Computed values

Ni3CoSe6 (R3, No. 146) by r2SCAN → net spin moment 0.1 μB per atom